Calculated properties

DFT-r2SCAN gives TiV₂Se₄ [C2/m] a bulk over shear modulus of 1.62, a longitudinal sound speed of 4.86 km/s, a transverse sound speed of 2.82 km/s, a mean sound speed of 3.13 km/s, a Debye temperature of 345 K and a minimum lattice thermal conductivity of 0.80 W/(m K).
DFT-r2SCAN predicts that SrPtAsO6 [P312] (remark: metallic, and in good metals electrons carry most of the heat) has a bulk over shear modulus of 2.88, a longitudinal sound speed of 5.20 km/s, a transverse sound speed of 2.53 km/s, a mean sound speed of 2.85 km/s, a Debye temperature of 357 K and a minimum lattice thermal conductivity of 1.0 W/(m K).
r2SCAN+rVV10 gives CaLa₄Se₅ [I4/m] (remark: metallic, and in good metals electrons carry most of the heat) a bulk over shear modulus of 1.96, a longitudinal sound speed of 4.48 km/s, a transverse sound speed of 2.47 km/s, a mean sound speed of 2.75 km/s, a Debye temperature of 271 K and a minimum lattice thermal conductivity of 0.57 W/(m K).
DFT-r2SCAN gives MgZr₂Rh₄Zn [R3̄m] (remark: metallic, and in good metals electrons carry most of the heat) a bulk over shear modulus of 2.50, a longitudinal sound speed of 5.46 km/s, a transverse sound speed of 2.79 km/s, a mean sound speed of 3.12 km/s, a Debye temperature of 371 K and a minimum lattice thermal conductivity of 0.98 W/(m K).
DFT-r2SCAN predicts that Zr4CoZn3 [P4/mmm] (remark: metallic, and in good metals electrons carry most of the heat) has a bulk over shear modulus of 2.34, a longitudinal sound speed of 5.08 km/s, a transverse sound speed of 2.65 km/s, a mean sound speed of 2.97 km/s, a Debye temperature of 338 K and a minimum lattice thermal conductivity of 0.84 W/(m K).
r2SCAN+U gives Mn₂FeTi₃(PO₄)₆ [R3] a bulk over shear modulus of 2.32, a longitudinal sound speed of 7.86 km/s, a transverse sound speed of 4.11 km/s, a mean sound speed of 4.60 km/s, a Debye temperature of 592 K and a minimum lattice thermal conductivity of 1.7 W/(m K).
DFT-r2SCAN predicts that HfTaGe [P4/nmm] (remark: metallic, and in good metals electrons carry most of the heat) has a bulk over shear modulus of 2.43, a longitudinal sound speed of 4.45 km/s, a transverse sound speed of 2.30 km/s, a mean sound speed of 2.57 km/s, a Debye temperature of 291 K and a minimum lattice thermal conductivity of 0.73 W/(m K).
DFT-r2SCAN gives Nb₅Pd₄Pt [P4/mmm] (remark: metallic, and in good metals electrons carry most of the heat) a bulk over shear modulus of 2.54, a longitudinal sound speed of 5.38 km/s, a transverse sound speed of 2.74 km/s, a mean sound speed of 3.07 km/s, a Debye temperature of 361 K and a minimum lattice thermal conductivity of 0.95 W/(m K).
DFT-r2SCAN predicts that Ta3NbMo4 [P4/mmm] (remark: metallic, and in good metals electrons carry most of the heat) has a bulk over shear modulus of 2.98, a longitudinal sound speed of 5.20 km/s, a transverse sound speed of 2.50 km/s, a mean sound speed of 2.81 km/s, a Debye temperature of 328 K and a minimum lattice thermal conductivity of 0.87 W/(m K).
DFT-r2SCAN predicts that LaWN₃ [Ama2] has a bulk over shear modulus of 1.69, a longitudinal sound speed of 4.75 km/s, a transverse sound speed of 2.73 km/s, a mean sound speed of 3.03 km/s, a Debye temperature of 354 K and a minimum lattice thermal conductivity of 0.87 W/(m K).
DFT-r2SCAN predicts that HfRh₈ [I4/mmm] (remark: metallic, and in good metals electrons carry most of the heat) has a bulk over shear modulus of 1.92, a longitudinal sound speed of 5.82 km/s, a transverse sound speed of 3.22 km/s, a mean sound speed of 3.59 km/s, a Debye temperature of 440 K and a minimum lattice thermal conductivity of 1.2 W/(m K).
DFT-r2SCAN gives La2MoN3 [Immm] (remark: metallic, and in good metals electrons carry most of the heat) a bulk over shear modulus of 1.93, a longitudinal sound speed of 5.99 km/s, a transverse sound speed of 3.32 km/s, a mean sound speed of 3.70 km/s, a Debye temperature of 438 K and a minimum lattice thermal conductivity of 1.1 W/(m K).
r2SCAN+rVV10 gives Y₆PdBi₂ [P6̄2m] (remark: metallic, and in good metals electrons carry most of the heat) a bulk over shear modulus of 1.75, a longitudinal sound speed of 4.02 km/s, a transverse sound speed of 2.29 km/s, a mean sound speed of 2.55 km/s, a Debye temperature of 249 K and a minimum lattice thermal conductivity of 0.52 W/(m K).
DFT-r2SCAN gives Ba8RhPd2Ag [P2/m] (remark: metallic, and in good metals electrons carry most of the heat) a bulk over shear modulus of 2.12, a longitudinal sound speed of 2.55 km/s, a transverse sound speed of 1.37 km/s, a mean sound speed of 1.53 km/s, a Debye temperature of 128 K and a minimum lattice thermal conductivity of 0.23 W/(m K).
DFT-r2SCAN gives HfCoRuGa [F4̄3m] a bulk over shear modulus of 1.96, a longitudinal sound speed of 5.41 km/s, a transverse sound speed of 2.98 km/s, a mean sound speed of 3.32 km/s, a Debye temperature of 408 K and a minimum lattice thermal conductivity of 1.1 W/(m K).
DFT-r2SCAN predicts that Ca₄MgAu [F4̄3m] (remark: metallic, and in good metals electrons carry most of the heat) has a bulk over shear modulus of 2.62, a longitudinal sound speed of 3.70 km/s, a transverse sound speed of 1.86 km/s, a mean sound speed of 2.08 km/s, a Debye temperature of 194 K and a minimum lattice thermal conductivity of 0.40 W/(m K).
DFT-r2SCAN predicts that FePt₆Au [P4/mmm] (remark: metallic, and in good metals electrons carry most of the heat) has a bulk over shear modulus of 3.66, a longitudinal sound speed of 4.11 km/s, a transverse sound speed of 1.84 km/s, a mean sound speed of 2.08 km/s, a Debye temperature of 249 K and a minimum lattice thermal conductivity of 0.71 W/(m K).
DFT-r2SCAN gives Zr₂Rh₄Pd₂B [I4/mmm] (remark: metallic, and in good metals electrons carry most of the heat) a bulk over shear modulus of 2.53, a longitudinal sound speed of 5.69 km/s, a transverse sound speed of 2.89 km/s, a mean sound speed of 3.24 km/s, a Debye temperature of 395 K and a minimum lattice thermal conductivity of 1.1 W/(m K).
r2SCAN+U predicts that CaLaMnFeO₆ [Pc] has a bulk over shear modulus of 1.95, a longitudinal sound speed of 7.44 km/s, a transverse sound speed of 4.10 km/s, a mean sound speed of 4.57 km/s, a Debye temperature of 607 K and a minimum lattice thermal conductivity of 1.7 W/(m K).
DFT-r2SCAN predicts that MgTi4(PO4)6 [R-3] has a bulk over shear modulus of 1.85, a longitudinal sound speed of 8.06 km/s, a transverse sound speed of 4.52 km/s, a mean sound speed of 5.03 km/s, a Debye temperature of 645 K and a minimum lattice thermal conductivity of 1.8 W/(m K).
r2SCAN+rVV10 gives ordered SnSe₀.₅S₀.₅ [Pmn2₁] a bulk over shear modulus of 1.49, a longitudinal sound speed of 3.26 km/s, a transverse sound speed of 1.94 km/s, a mean sound speed of 2.15 km/s, a Debye temperature of 216 K and a minimum lattice thermal conductivity of 0.45 W/(m K).
DFT-r2SCAN gives SrCaOTe [P4/nmm] a bulk over shear modulus of 2.35, a longitudinal sound speed of 4.23 km/s, a transverse sound speed of 2.21 km/s, a mean sound speed of 2.47 km/s, a Debye temperature of 251 K and a minimum lattice thermal conductivity of 0.56 W/(m K).
DFT-r2SCAN predicts that Sr₃Pd₄Si₂ [C2/m] (remark: metallic, and in good metals electrons carry most of the heat) has a bulk over shear modulus of 3.07, a longitudinal sound speed of 3.77 km/s, a transverse sound speed of 1.80 km/s, a mean sound speed of 2.02 km/s, a Debye temperature of 211 K and a minimum lattice thermal conductivity of 0.51 W/(m K).